We ran Boltzmann transport at a constant relaxation time (r²SCAN's bands fitted to HSE06's, with spin-orbit coupling) on Cs2 Ni3 S4 (#69) (temperature: 600, bands: hse06, doping: 21) and found that its p-type Seebeck coefficient S (CRTA, p = 10²¹ cm⁻³, T = 600 K) is 114 μV K⁻¹, its m*_cond (p = 10²¹ cm⁻³, T = 600 K) is 1.47 mₑ, its Fermi surface complexity factor at a hole concentration of 10²¹ cm⁻³ and 600 K is 1.7, its maximum p-type power factor at 600 K (τ = 10 fs) is 28.6 μW/(cm K²), its doping-optimized p-type power factor along the most favorable axis at 600 K for a 10 fs scattering time is 42.8 μW/(cm K²) and its peak σS² along the most favourable axis relative to σS² along the least favourable axis at equal p-type doping (600 K) is 651.7.
When the (110) surface of rock-salt PbTe (Fm-3m) (13.6 Å film) is calculated with PBEsol, the surface EA is 4.0 eV. As measured, PbTe (Fm-3m) has a surface electron affinity of 4.7 eV.
When Si, doped with 10^20.07 cm⁻³ Ga, grown at 800 °C is calculated with VASP (PBEsol), the log10 of the free hole concentration p in cm⁻³ is 20.07, the log10 of the solubility limit in cm⁻³ is 19.66 and the thermodynamic supersaturation is 0.132 eV.
We ran r²SCAN on In1 Na1 Te2 (#140) and found that its theoretical energy gap is 1.0 eV.
We ran r²SCAN on Be2 Ir2 Th1 (#139) and found that its lowest principal value of ρe-ph at 300 K from the r2SCAN functional is 10.84 micro-ohm cm, its resistivity ratio of the least conductive to the most conductive direction at the r2SCAN level is 2.15, its phonon contribution to the resistivity at 77 K (Ziman formula, r2SCAN meta-GGA) is 3.04 micro-ohm cm, its phonon-limited temperature coefficient of resistivity α (r2SCAN, 300 K) is 0.373 % per K, its r2SCAN Drude scattering time τ at 300 K is 14.8 fs and its unscreened plasma frequency ωp from the r²SCAN functional is 4.43 eV.
We ran PBE on O8 Si3 Sn1 (#25) (+2% [001] uniaxial strain) and found that its hole effective mass (harmonic mean over directions) is 1.381 mₑ, its strain energy is 5.040 meV per atom and its uniaxial stress σ (positive in tension) is 8.745 GPa.
We ran r²SCAN on Ge2 O6 Ti1 (#136) (temperature: 300, grain: 20) and found that its lattice thermal conductivity along the most conductive direction at 300 K (BTE, r2SCAN) is 19.83 W/(m·K), its directionally averaged lattice thermal conductivity κl at 300 K for a monoisotopic composition (Peierls–Boltzmann equation, r2SCAN) is 17.65 W/(m·K), its 4-phonon to total scattering rate ratio for heat-carrying modes (phonon BTE, r2SCAN, 300 K) is 4 % and its phonon mean free path at which the normalized cumulative κL reaches 0.5 (BTE with r2SCAN, T = 300 K) is 48.1 nm.
When Li1 Se1 Tl1 (#129) is calculated with r²SCAN+rVV10, the electron DOS mass is 0.73 mₑ, the m*e along the lightest axis is 0.25 mₑ, the heaviest principal electron mass is 0.27 mₑ, the vertical energy gap from the conduction band edge to the next band up is 1.53 eV, the density of states effective mass of holes mdh is 0.80 mₑ and the mh* along the lightest direction is 0.75 mₑ.
We ran the Bethe-Salpeter equation (on r²SCAN's bands) on vacancy-ordered double perovskite Rb2TeCl6 (Fm-3m) (gap: HSE06) and found that its BSE-calculated electron–hole binding energy of the lowest-lying spin-singlet exciton is 0.769 eV, its splitting between the lowest singlet and the lowest bright exciton is 0.000 meV, its energy spacing from the lowest singlet exciton (S1) to the first nondark one is 0.000 meV, its total oscillator strength of the lowest bright exciton is 1.56 per nm³, its polarization-maximized oscillator strength of the lowest bright excitonic transition is 1.6 per nm³ and its exciton singlet–triplet splitting is 1046.3 meV.
We ran PBE on the (110) surface of LaAu (Pnma) and found that its work function is 3.0 eV.
We ran HSE06 on bromine monochloride (BrCl) (#63) and found that its theoretical minimum direct energy gap is 3.08 eV.
We ran RPBE on double perovskite Ba₂ZnMoO₆ and found that its theoretical minimum vertical band gap is 2.314 eV.
When V2OF5 (P4cc) is calculated with r²SCAN+rVV10, the bipolar splitting is 0.00 eV.
When Cr1 In2 O6 W1 (#148) is calculated with r²SCAN, the E_form is -1.8 eV atom⁻¹.
When F8 Pt2 Zr1 (#97) is calculated with r²SCAN, the net spin moment is 0.0 μB/atom.
When the (001) surface of nickel hydride (NiH) (#225) (11.2 Å slab) is calculated with r²SCAN (remark: doubtful: it includes the strain energy of another functional's geometry), the specific surface energy is 1.5 J m⁻².